formula  space group  method  result
SnMoTe4  P2/m  LDA  unit cell volume (Z = 1) 166.6 Å³
VTi5C6  C2/m  GFN1-xTB (tight binding)  unit cell volume (24 atoms) 226.7 Å³
ZrAl2Si  Cmcm  r²SCAN  unit cell volume 266.2 Å³; number of formula units Z 4
clinopyroxene-type LiVO3  -  r²SCAN  unit cell volume 464.8 Å³; number of formula units Z 8
Cs2MnS2  Ibam  revPBE  unit cell volume 710.8 Å³; number of formula units Z 4
Cu2AlB2  Cmmm  PET-OMat-S (machine-learned potential)  unit cell volume (10 atoms) 106.4 Å³; volume per atom 10.64 Å³
Y3CoO6  Cmc21  r2SCAN+U  unit cell volume 530.4 Å³; number of formula units Z 4
La2AgAuZn4  Amm2  r²SCAN  unit cell volume 330.9 Å³; number of formula units Z 2